Computed values

Calculations on valence-band holes in claudetite (arsenious oxide) [#14] with r²SCAN + SOC yield a maximum S²σ/τ at 300 K of 9.9 ×10¹⁰ W/(m K² s), a maximum S²σ/τ at 600 K of 17 ×10¹⁰ W/(m K² s) and a maximum S²σ/τ at 900 K of 21 ×10¹⁰ W/(m K² s).